DFT results

HSE06 hybrid DFT predicts that TiS3 (P21/m) has an enthalpy of formation of -1.08 eV/atom. r2SCAN+rVV10 gives Te5Ti3 (P-1) a shear elastic modulus of 33.1 GPa, a Young's modulus (Y) of 80.3 GPa, a transverse contraction ratio of 0.21, a crystal density of 6.26 g cm⁻³, a bulk modulus of 46.3 GPa and a universal anisotropic index of 0.34. r2SCAN+rVV10 predicts that Kr (P63/mmc) has an energy relative to fcc of 0.03 meV atom⁻¹. r2SCAN meta-GGA gives Li2CeO3 (Cmmm) an electron mass parallel to the c-axis of 16 m_e and an electron m* (∥ a) of 39 m_e. r2SCAN+rVV10 with HSE06 band edges gives Ga on Ti's site in 1T-TiS2 (P-3m1) (in the growth that favours it most) (remark: further charges may be stable) an E_f(q = +1, E_F = E_VBM) of 1.72 eV and an E_f(q = -1, E_F = E_VBM) of 1.41 eV. r2SCAN meta-GGA gives HfGeSi4N8 (Pm) a crystal density of 4.815 g cm⁻³, a mean nearest-neighbour distance of 1.759 angstrom, an a-axis length of 7.886 angstrom, a unit cell dimension b of 3.010 angstrom, a lattice parameter c of 7.932 angstrom and a conventional unit-cell parameter β of 119.4 °. r2SCAN meta-GGA predicts that Ag5LaSe4 (Immm) has a silver 4d occupation number per atom of 9.9, a band center ε_4d − E_F of occupied Ag states of -3.99 eV, a lanthanum 5d occupation number per atom of 1.8, a lanthanum 4f occupation number per atom of 0.2, a band center ε_4f − E_F of occupied La states of -1.52 eV and a selenium 4p occupation number per atom of 4.8. r2SCAN+rVV10 gives AgIn5Se4S4 (P-42m) a hole effective mass in the ab plane of 0.80 m_e. r2SCAN with spin–orbit coupling predicts that electrons in pyrochlore Lu2Ge2O7 (Fd-3m) has a thermopower S with 1e+18 carriers/cm³ at room temperature of -351 uV/K, a thermopower S with 1e+19 carriers/cm³ at room temperature of -167 uV/K and a thermopower S with 1e+20 carriers/cm³ at room temperature of -47 uV/K. r2SCAN+rVV10 predicts that C2H8Cl2CuN4 (C2/c) has an average net Bader charge per Cu atom of 1.03 e, an average net Bader charge per C atom of 0.27 e, an average net Bader charge per N atom of -0.42 e, an average net Bader charge per H atom of 0.18 e and an average net Bader charge per Cl atom of -0.65 e. r2SCAN meta-GGA gives In2PdSnSr (I4mm) an ε_2^inter(3 eV) of 11 and an ε_2^inter(5 eV) of 5.0. r2SCAN meta-GGA gives NaCuTiTeSe2 (P21/m) a principal EFG component V_zz at the Te site of -16.3 ×10²¹ V/m² and a Te-site field-gradient asymmetry parameter of 0.01.